DFT results

Task: estimate the PBEsol result for CuAu-ordered GaInP2.
Answer: unit cell volume 90.54 Å³ and number of atoms in the cell 4

Q: What does SevenNet-0 (machine-learned potential) give for SnSiO4 (space group C2221)?
A: The unit cell volume is 427.1 Å³ and the number of atoms in the cell is 24.

Task: estimate the r2SCAN+U result for Au3Mo2F20 (space group P4/m).
Answer: conventional cell volume (25 atoms) 602.5 Å³ and volume per atom 24.10 Å³

Task: estimate the r2SCAN+rVV10 result for CoCu2GaSb2 (space group I212121).
Answer: unit cell volume 408.5 Å³, number of formula units Z 4 and volume per atom 17.02 Å³

Task: estimate the r²SCAN result for HfAg3S4 (space group P-43m).
Answer: volume of the unit cell (8 atoms) 228.0 Å³

Q: What does r²SCAN give for CdZnGe2As4 (space group I-4)?
A: The cell volume V is 382.1 Å³, the number of atoms in the cell is 16 and the volume per atom is 23.88 Å³.

Q: What does r2SCAN+rVV10 give for Ti2CoIrGe2 (space group Pmc21)?
A: The unit-cell volume is 171.5 Å³, the number of formula units Z is 2 and the volume per atom is 14.29 Å³.

Task: estimate the r2SCAN+D4 result for Sb2S3 (space group R-3m).
Answer: unit cell volume (hexagonal axes, 15 atoms) 366.1 Å³ and volume per atom 24.40 Å³

Task: estimate the HSE06 result for Sc3InB4 (space group Pmmm).
Answer: unit cell volume 102.4 Å³ and number of formula units Z 1

Task: estimate the PBE result for Cd3Mg3Zn2S5Se3 (space group Cm).
Answer: unit cell volume 790.8 Å³ and number of formula units Z 2

Task: estimate the LAK result for Au2P3 (space group C2/m).
Answer: cell volume V 405.9 Å³, number of atoms in the cell 20 and volume per atom 20.30 Å³

Q: What does PBE+D3(BJ) give for phosphorus (P) (space group Cmce)?
A: The unit cell volume is 141.1 Å³ and the number of atoms in the cell is 8.

Q: What does r²SCAN give for beryllium silicon nitride (BeSiN2) (space group R-3m)?
A: The unit cell volume (hexagonal axes, 12 atoms) is 83.40 Å³.

Task: estimate the MACE-MPA-0+D3(BJ) (machine-learned potential) result for KLi2Bi (space group Pmmn).
Answer: volume of the conventional unit cell (8 atoms) 218.8 Å³

Task: estimate the r2SCAN+rVV10 result for CrB-type tantalum monoboride.
Answer: conventional cell volume 89.36 Å³ and number of atoms in the cell 8

Task: estimate the MACE-MPA-0 (machine-learned potential) result for cubic CaGeO3 perovskite (space group Pm-3m).
Answer: volume of the unit cell 54.31 Å³ and number of formula units Z 1

Task: estimate the r2SCAN+rVV10 result for MgIrAs2Se6 (space group P-31m).
Answer: cell volume (10 atoms) 228.9 Å³

Q: What does LDA give for Cu2HgSnTe4 (space group I-42m)?
A: The unit cell volume (Z = 2) is 460.9 Å³.

Q: What does r²SCAN give for LaRhNiSnSb (space group P4/nmm)?
A: The unit cell volume (10 atoms) is 206.6 Å³ and the volume per atom is 20.66 Å³.

Task: estimate the PBEsol result for Al3In3PAs5 (space group P1).
Answer: volume of the unit cell 298.7 Å³ and number of atoms in the cell 12

Q: What does r2SCAN+rVV10 give for Cs2HgBe11NiHf12Te12 (space group P1)?
A: The unit cell volume is 935.2 Å³, the number of atoms in the cell is 39 and the volume per atom is 23.98 Å³.

Task: estimate the r2SCAN+rVV10 result for C4O8N8Cl4 (space group P21/c).
Answer: unit cell volume (48 atoms) 661.4 Å³ and volume per atom 13.78 Å³

Task: estimate the PBEsol result for Ga3PO7 (space group R3m).
Answer: unit cell volume (hexagonal axes) 366.6 Å³ and number of formula units Z 3

Task: estimate the r²SCAN result for ZnSiO3 (space group Ibam).
Answer: unit cell volume (40 atoms) 494.4 Å³

Q: What does r²SCAN give for Y2PdAg (space group P21/m)?
A: The unit-cell volume is 187.8 Å³ and the number of formula units Z is 2.

Task: estimate the r²SCAN result for WMoNi4Ir2 (space group P4/mmm).
Answer: unit cell volume 101.4 Å³ and number of atoms in the cell 8

Q: What does r²SCAN give for NaW5ReAsTe7 (space group P1)?
A: The unit cell volume (Z = 1) is 375.3 Å³.

Q: What does r2SCANh give for LiSrP (space group P63/mmc)?
A: The cell volume is 132.9 Å³ and the number of atoms in the cell is 6.

Q: What does PBEsol give for Ag2In3 (space group C2/m)?
A: The unit cell volume is 209.9 Å³ and the number of atoms in the cell is 10.

Task: estimate the rVV10 result for MoSSe (space group R3m).
Answer: cell volume (hexagonal axes, Z = 6) 357.3 Å³

Q: What does PET-MAD-S 1.6 (machine-learned potential) give for Pd3Cu2Sb (space group Cmmm)?
A: The volume of the conventional unit cell is 178.5 Å³, the number of formula units Z is 2 and the volume per atom is 14.87 Å³.

Q: What does WC give for CdHgSe2 (space group P4/mmm)?
A: The conventional cell volume is 91.79 Å³ and the number of atoms in the cell is 4.